First-principles data

formula & symmetry & functional & remark & energy of mixing ΔE$_{mix}$ (reference states: TiRe and TiFe, both in space group Pm$\bar{3}$m) [meV per atom] \\
\hline
Ti2FeRe & P4/mmm & SCAN & doubtful: it includes the strain energy of another functional's geometry & 35.84 \\